First-principles data

Cs2SrCrI6 in C2/m was studied in r2SCAN+U+rVV10, where its m_e* (DOS) equals 4.5 m_e, its effective DOS N_c (T = 300 K) equals 2.4e+20 cm⁻³, its energy separation to the next conduction band of the same spin equals 2.45 eV, its ΔE from CBM to opposite-spin CBM equals 1.82 eV, its m_h equals 4.0 m_e and its hole DOS mass m_dh equals 2.6 m_e.

Within r2SCAN+U, UNb2O6 in C2/m is found to have a m_e* (DOS) of 14 m_e, an effective DOS N_c (T = 300 K) of 1.3e+21 cm⁻³, an energy separation to the next conduction band of the same spin of 0.04 eV, a m_h of 5.8 m_e, a hole DOS mass m_dh of 12 m_e and a N_v at 300 K of 1e+21 cm⁻³.

CrTiSbO6 in P4_2nm was studied in r2SCAN+U, where its m_e* (DOS) equals 3.5 m_e, its effective DOS N_c (T = 300 K) equals 1.6e+20 cm⁻³, its energy separation to the next conduction band of the same spin equals 0.07 eV, its m_h equals 11 m_e, its hole DOS mass m_dh equals 15 m_e and its N_v at 300 K equals 1.5e+21 cm⁻³.

Within DFT-r2SCAN, KLiMgO2 in C2/m is found to have a m_e* (DOS) of 0.46 m_e, an effective DOS N_c (T = 300 K) of 7.9e+18 cm⁻³, an energy difference between the first and second conduction bands of 2.11 eV, a m_h of 4.5 m_e, a hole DOS mass m_dh of 8.9 m_e and a N_v at 300 K of 6.7e+20 cm⁻³.

Within DFT-r2SCAN, GdMo2SbO9 in C2/c is found to have a m_e* (DOS) of 3.0 m_e, an effective DOS N_c (T = 300 K) of 1.3e+20 cm⁻³, an energy separation to the next conduction band of the same spin of 0.00 eV, a ΔE from CBM to opposite-spin CBM of 0.02 eV, a m_h of 14 m_e and a hole DOS mass m_dh of 8.7 m_e.

Within r2SCAN+rVV10, CsLuMnS3 in Cmcm is found to have a m_e* (DOS) of 4.5 m_e, an effective DOS N_c (T = 300 K) of 2.4e+20 cm⁻³, an energy separation to the next conduction band of the same spin of 0.02 eV, a m_h of 5.0 m_e, a hole DOS mass m_dh of 9.0 m_e and a N_v at 300 K of 6.7e+20 cm⁻³.

InAl2CrS6 in C2/c was studied in DFT-r2SCAN, where its m_e* (DOS) equals 2.5 m_e, its effective DOS N_c (T = 300 K) equals 9.9e+19 cm⁻³, its energy separation to the next conduction band of the same spin equals 0.00 eV, its ΔE from CBM to opposite-spin CBM equals 0.43 eV, its m_h equals 1.9 m_e and its hole DOS mass m_dh equals 2.2 m_e.

CdS in P63mc was studied in r2SCAN+rVV10, where its m_e* (DOS) equals 0.16 m_e, its effective DOS N_c (T = 300 K) equals 1.6e+18 cm⁻³, its energy difference between the first and second conduction bands equals 1.37 eV, its m_h equals 1.2 m_e, its hole DOS mass m_dh equals 2.0 m_e and its N_v at 300 K equals 7.1e+19 cm⁻³. Experiment gives CdS (wurtzite, P63mc) a hole mass of 0.8 m_e.

RbHfF5 in Cmce was studied in DFT-r2SCAN, where its m_e* (DOS) equals 4.8 m_e, its effective DOS N_c (T = 300 K) equals 2.6e+20 cm⁻³, its energy difference between the first and second conduction bands equals 0.40 eV, its m_h equals 26 m_e, its hole DOS mass m_dh equals 25 m_e and its N_v at 300 K equals 3.1e+21 cm⁻³.

Within DFT-r2SCAN, Cs2Cu3HfF12 in R-3m is found to have a m_e* (DOS) of 4.1 m_e, an effective DOS N_c (T = 300 K) of 2.1e+20 cm⁻³, an energy separation to the next conduction band of the same spin of 0.71 eV, a ΔE from CBM to opposite-spin CBM of 0.48 eV, a m_h of 14 m_e and a hole DOS mass m_dh of 8.5 m_e.

Within r2SCAN+rVV10, C7H5FO3 in P2_1/c is found to have a m_e* (DOS) of 2.8 m_e, an effective DOS N_c (T = 300 K) of 1.2e+20 cm⁻³, an energy difference between the first and second conduction bands of 0.00 eV, a m_h of 7.7 m_e, a hole DOS mass m_dh of 7.3 m_e and a N_v at 300 K of 5e+20 cm⁻³.

Within DFT-r2SCAN, KAgC2 in P4/mmm is found to have a m_e* (DOS) of 1.2 m_e, an effective DOS N_c (T = 300 K) of 3.2e+19 cm⁻³, an energy difference between the first and second conduction bands of 2.00 eV, a m_h of 1.3 m_e, a hole DOS mass m_dh of 2.0 m_e and a N_v at 300 K of 6.9e+19 cm⁻³.

Within r2SCAN+rVV10, AgHP2O6 in C2/c is found to have a m_e* (DOS) of 0.91 m_e, an effective DOS N_c (T = 300 K) of 2.2e+19 cm⁻³, an energy difference between the first and second conduction bands of 3.11 eV, a m_h of 4.1 m_e, a hole DOS mass m_dh of 4.1 m_e and a N_v at 300 K of 2.1e+20 cm⁻³.

Within DFT-r2SCAN, Ba2PN3 in P-1 is found to have a m_e* (DOS) of 1.1 m_e, an effective DOS N_c (T = 300 K) of 3e+19 cm⁻³, an energy difference between the first and second conduction bands of 0.01 eV, a m_h of 2.2 m_e, a hole DOS mass m_dh of 3.8 m_e and a N_v at 300 K of 1.8e+20 cm⁻³.

Within r2SCAN+rVV10, LiZn2InTe4 in I-42m is found to have a m_e* (DOS) of 0.17 m_e, an effective DOS N_c (T = 300 K) of 1.8e+18 cm⁻³, an energy difference between the first and second conduction bands of 0.61 eV, a m_h of 0.60 m_e, a hole DOS mass m_dh of 1.7 m_e and a N_v at 300 K of 5.6e+19 cm⁻³.

Within DFT-r2SCAN, lutetium arsenate (LuAsO4) in I4_1/amd is found to have a m_e* (DOS) of 0.43 m_e, an effective DOS N_c (T = 300 K) of 7.2e+18 cm⁻³, an energy difference between the first and second conduction bands of 2.05 eV, a m_h of 3.3 m_e, a hole DOS mass m_dh of 11 m_e and a N_v at 300 K of 9.8e+20 cm⁻³.

Within DFT-r2SCAN, Sr8Ni3N8 in C2/m is found to have a m_e* (DOS) of 8.6 m_e, an effective DOS N_c (T = 300 K) of 6.3e+20 cm⁻³, an energy separation to the next conduction band of the same spin of 0.00 eV, a m_h of 2.1 m_e, a hole DOS mass m_dh of 4.4 m_e and a N_v at 300 K of 2.3e+20 cm⁻³.

Within DFT-r2SCAN, Mg6MnS8 in Fm-3m is found to have a m_e* (DOS) of 0.80 m_e, an effective DOS N_c (T = 300 K) of 1.8e+19 cm⁻³, an energy separation to the next conduction band of the same spin of 0.39 eV, a m_h of 1.4 m_e, a hole DOS mass m_dh of 5.1 m_e and a N_v at 300 K of 2.8e+20 cm⁻³.

Within r2SCAN+U, MgNiO2 in P4/mmm is found to have a m_e* (DOS) of 1.3 m_e, an effective DOS N_c (T = 300 K) of 3.5e+19 cm⁻³, an energy separation to the next conduction band of the same spin of 0.70 eV, a m_h of 1.4 m_e, a hole DOS mass m_dh of 4.3 m_e and a N_v at 300 K of 2.3e+20 cm⁻³.

Within r2SCAN+U, Ba2Cu2FeF12 in P-1 is found to have a m_e* (DOS) of 9.7 m_e, an effective DOS N_c (T = 300 K) of 7.6e+20 cm⁻³, an energy separation to the next conduction band of the same spin of 0.75 eV, a m_h of 5.9 m_e, a hole DOS mass m_dh of 5.2 m_e and a N_v at 300 K of 3e+20 cm⁻³.

C30H22 in P-1 was studied in r2SCAN+rVV10, where its m_e* (DOS) equals 5.0 m_e, its effective DOS N_c (T = 300 K) equals 2.8e+20 cm⁻³, its energy difference between the first and second conduction bands equals 0.27 eV, its m_h equals 4.9 m_e, its hole DOS mass m_dh equals 7.3 m_e and its N_v at 300 K equals 4.9e+20 cm⁻³.

SrNiTi(PO4)3 in R3 was studied in r2SCAN+U, where its m_e* (DOS) equals 8.0 m_e, its effective DOS N_c (T = 300 K) equals 5.7e+20 cm⁻³, its energy separation to the next conduction band of the same spin equals 0.00 eV, its ΔE from CBM to opposite-spin CBM equals 2.26 eV, its m_h equals 3.0 m_e and its hole DOS mass m_dh equals 6.4 m_e.

Within r2SCAN+U, Ca3MnO4 in C2/m is found to have a m_e* (DOS) of 1.4 m_e, an effective DOS N_c (T = 300 K) of 4.1e+19 cm⁻³, an energy separation to the next conduction band of the same spin of 0.41 eV, a m_h of 8.4 m_e, a hole DOS mass m_dh of 14 m_e and a N_v at 300 K of 1.3e+21 cm⁻³.

Within r2SCAN+rVV10, Cs2CaCdBi2 in P-4m2 is found to have a m_e* (DOS) of 0.13 m_e, an effective DOS N_c (T = 300 K) of 1.1e+18 cm⁻³, an energy difference between the first and second conduction bands of 1.10 eV, a m_h of 0.76 m_e, a hole DOS mass m_dh of 1.7 m_e and a N_v at 300 K of 5.5e+19 cm⁻³.

Within r2SCAN+rVV10, phosphorus (P) in Amm2 is found to have a m_e* (DOS) of 0.68 m_e, an effective DOS N_c (T = 300 K) of 1.4e+19 cm⁻³, an energy difference between the first and second conduction bands of 0.39 eV, a m_h of 0.78 m_e, a hole DOS mass m_dh of 1.5 m_e and a N_v at 300 K of 4.6e+19 cm⁻³. In experiments on P (black, Cmce), the hole mass is 0.17 m_e (principal component 1).